DFT results

Task: estimate the r²SCAN result for Pd2OF3 in Pm.
Answer: states at the Fermi level 0.10 per eV per atom

Task: estimate the r²SCAN result for Sc3ZrO in Cm.
Answer: states at the Fermi level 0.59 per eV per atom